Simulation summary

Ba1 In1 Na1 S3 (space group Cmcm); HSE06; computed band gap: 2.61 eV